Computed values

Sn4Zn3Cu4Cr5V4Mg4 (C2/m, no. 12) / r²SCAN / unit cell volume 767.0 Å³ / number of formula units Z 2